DFT results

KRbU2O6 (space group Fm-3m) by LDA+U (remark: other calculations of this phase find no net moment) -> net magnetic moment 2.0 μB per formula unit
TiMnPt2 (space group I4/mmm) by r²SCAN (remark: other calculations of this phase find no net moment) -> net magnetic moment 3.96 μB per formula unit
CuGePS (space group R3m) by r²SCAN+rVV10 -> net magnetic moment 0.00 μB per formula unit
MnGa4 (space group Im-3m) by r²SCAN -> net magnetic moment 0.00 μB per formula unit
Rb4Pu3ZrSe8 (space group R-3m) by r²SCAN+rVV10 -> net magnetic moment 16.0 μB per formula unit
LiPr2S3H (space group Immm) by PBEsol (remark: another spin order may be lower) -> net magnetic moment 4.00 μB per formula unit
MnAu2 (space group I4/mmm) by PBEsol -> net magnetic moment 3.98 μB per formula unit
Sc2Mo3O12 (space group Ia-3d) by r²SCAN -> net magnetic moment 0.00 μB per formula unit
YZnSn2 (space group P4/nmm) by r²SCAN -> net magnetic moment 0.00 μB per formula unit
Ta4RuFe3 (space group P4/mmm) by r²SCAN+rVV10 -> net magnetic moment 3.76 μB per formula unit
TiAu2 (space group I4/mmm) by r²SCAN -> net magnetic moment 0.00 μB per formula unit
Fe4Ni3Mn (space group Pmmm) by HISS (remark: doubtful: it relaxed to a cell whose proportions differ from the given one's by over 8%; another spin order may be lower) -> net magnetic moment 18.47 μB per formula unit